| Formula | Symmetry | Method | Result |
|---|---|---|---|
| monoclinic Ca4HfAs4 | C2/m, No. 12 | r2SCAN meta-GGA | volume of the conventional unit cell (36 atoms) 939.6 Å³; volume per atom 26.10 Å³ |
| orthorhombic ZrTiMo2Si4 | Pmm2, No. 25 | r2SCAN meta-GGA | volume of the conventional unit cell 125.5 Å³; number of formula units Z 1 |
| rhombohedral Li2Ag2Cl3Br | R3m, No. 160 | DFT (PBEsol) | volume of the conventional unit cell (hexagonal axes, 24 atoms) 462.7 Å³ |
| monoclinic Zr2TiPtS8 | P2/m, No. 10 | r2SCAN+D3(BJ) | volume of the conventional unit cell (12 atoms) 250.2 Å³ |
| orthorhombic AgHg2AlS4 | Ama2, No. 40 | HSE06 hybrid DFT | volume of the conventional unit cell 766.8 Å³; number of atoms in the cell 32 |
| phenakite-type LiAlGeO4 | - | r2SCAN+rVV10 | volume of the conventional unit cell (hexagonal axes, 126 atoms) 1494 Å³ |
| trigonal Li3AmP2 | P-3m1, No. 164 | r2SCAN meta-GGA | volume of the conventional unit cell (6 atoms) 100.0 Å³ |
| hexagonal K5AgS3 | P-62m, No. 189 | MACE-MPA-0 (machine-learned potential) | volume of the conventional unit cell (Z = 1) 298.2 Å³ |
| rhombohedral CGeSi8 | R3m, No. 160 | r2SCAN meta-GGA | volume of the conventional unit cell (hexagonal axes) 552.9 Å³; number of atoms in the cell 30 |
| monoclinic CaScAuSe3 | P2_1/m, No. 11 | r2SCAN meta-GGA | volume of the conventional unit cell (Z = 2) 274.5 Å³ |
| trigonal SrBa3Au4 | P3m1, No. 156 | MS-PBEl | volume of the conventional unit cell (8 atoms) 325.1 Å³ |
| tetragonal Sc3Ru2Ga | P4/mmm, No. 123 | r2SCAN meta-GGA | volume of the conventional unit cell 102.8 Å³; number of formula units Z 1 |
| orthorhombic HfAsSe | Immm, No. 71 | r2SCAN+rVV10 | volume of the conventional unit cell 238.9 Å³; number of formula units Z 4 |
| trigonal Nb3Ru2Mo4 | P-3m1, No. 164 | MACE-MPA-0 (machine-learned potential) | volume of the conventional unit cell (Z = 1) 144.9 Å³ |
| hexagonal KGeP | P6_3mc, No. 186 | MS2 | volume of the conventional unit cell 150.4 Å³; number of formula units Z 2 |
| triclinic MgTiS3 | P1, No. 1 | DFT-LDA | volume of the conventional unit cell 187.5 Å³; number of formula units Z 2 |
| cubic LiPtIn2 | Fm-3m, No. 225 | PET-MAD-S 1.6 (machine-learned potential) | volume of the conventional unit cell 279.8 Å³; number of atoms in the cell 16; volume per atom 17.49 Å³ |
| Hf3Ta2Co2 | C2/m | DFT (PBEsol) | volume of the conventional unit cell 237.8 Å³; number of formula units Z 2; volume per atom 16.98 Å³ |
| Be6Al2O9 | P-31m | r2SCAN meta-GGA | volume of the conventional unit cell (34 atoms) 255.0 Å³ |
| orthorhombic RhPt2Al2 | Cmmm, No. 65 | DFT (PBEsol) | volume of the conventional unit cell (Z = 2) 143.1 Å³ |
| orthorhombic Pd5SnAs2 | Immm, No. 71 | r2SCAN meta-GGA | volume of the conventional unit cell (16 atoms) 271.3 Å³; volume per atom 16.96 Å³ |
| Hf3ZrO8 | Pm | DFT (PBEsol) | volume of the conventional unit cell 117.9 Å³; number of formula units Z 1; volume per atom 9.827 Å³ |
| orthorhombic SrCu2O3 | Cmmm, No. 65 | HSE06 hybrid DFT | volume of the conventional unit cell 159.6 Å³; number of formula units Z 2 |
| NbW2MoSi8 | Cmmm | r2SCAN meta-GGA | volume of the conventional unit cell (Z = 2) 328.2 Å³ |